Compound  Space group  Case  Theory  Remark  600 K Seebeck coefficient when doped to 1e+18 carriers per cubic centimeter [μV K⁻¹]  600 K Seebeck coefficient when doped to 1e+19 carriers per cubic centimeter [μV K⁻¹]  600 K Seebeck coefficient when doped to 1e+20 carriers per cubic centimeter [μV K⁻¹]  600 K Seebeck coefficient when doped to 1e+21 carriers per cubic centimeter [μV K⁻¹]
lithium decahydrodecaborate  P6_422, no. 181  free carriers (electrons)  r2SCAN+SOC  -  -709  -511  -313  -118
LaSiO3F  P-62c, no. 190  holes in the valence band  r2SCAN+SOC  -  769  570  372  178
orthorhombic yttrium tungstate  -  free carriers (electrons)  HSE06  -  -671  -473  -276  -91
PtSnO4  I4_1md, no. 109  free carriers (electrons)  r2SCAN+SOC  The undoped crystal's own electrons and holes change the coefficient by 10 μV/K or more up to 10¹⁸ per cm³ at 900 K, and the second set's often at heavier doping and lower temperature too. Those values hang on the gap, and on giving electrons and holes the same relaxation time. r2SCAN usually makes a gap too narrow. HSE06 gives these bands a gap of 2.63 eV  -607  -411  -230  -119